Simulation summary

NiGe on In2AsP(001) by r²SCAN with HSE06 band edges (remark: this method failed a lab check: a barrier's change between two contacts on one III–V crystal; this method failed a lab check: a barrier's change between two nitrides or other such compounds on Si or Ge) -> barrier height ΦBp 0.80 eV
Ga2ZnAg2Mg4 (P-1, No. 2) by r2SCAN -> single-crystal elastic constant C24 3.0 GPa, single-crystal elastic constant C25 -4.3 GPa, single-crystal elastic constant C26 -2.5 GPa, single-crystal elastic constant C34 13.7 GPa, single-crystal elastic constant C35 2.9 GPa, single-crystal elastic constant C36 -0.9 GPa
AlPS2Se2 (P1, No. 1) by PET-OMat-S (machine-learned potential) -> bulk modulus B 18 GPa
CoDySi (Pnma, No. 62) by r2SCAN -> unscreened Drude plasma frequency ħω_p 2.20 eV, lowest bare plasma energy over all polarisations 2.03 eV, lowest-energy plasmon 16.52 eV, solar-weighted absorptance of an optically thick sample 51 %, visible light transmittance of a 10 nm film 26 %, bandwidth of hyperbolic dispersion 0.00 eV